First-principles data

TiNiSi2 (P4/nmm), (100) surface, 10.7 Å film; vdW-DF3-opt1; calculated band gap 0.00 eV
K2Zn2(SO4)3 (P213); HSE06 hybrid DFT; calculated band gap 6.85 eV
Tb3Ga5 (Pnma); r2SCAN meta-GGA (remark: 4f levels left out); calculated band gap 0.00 eV
Pb8Te3SeH8 (C2/m); N12; calculated band gap 0.00 eV
Ga4SnSe7 (Pc), geometry: r2SCAN-rVV10; G0W0@r2SCAN, plus r2SCAN's shift by spin-orbit coupling; calculated band gap 2.99 eV [experiment: band gap 2.55 eV (monoclinic, single crystal)]
Ba2BiFeSe5 (Pnma); HSE06 hybrid DFT; calculated band gap 1.84 eV
CoAuTe4 (C2/m); HSE06 hybrid DFT; calculated band gap 0.00 eV
Ba2SrReO6 (C2/m); r2SCAN+D3(BJ); calculated band gap 0.00 eV
Ti8Sn (I4/mmm); r2SCAN+rVV10; calculated band gap 0.00 eV
La5YO8(NO3)2 (P-1); HSE06 hybrid DFT; calculated band gap 3.28 eV
Rb2Cu2PuTe4 (C2/m); HSE06 hybrid DFT; calculated band gap 0.00 eV
ordered SnS0.4Se0.4Te0.2 (R3m); GW (G0W0@r2SCAN) (remark: doubtful); calculated band gap 0.27 eV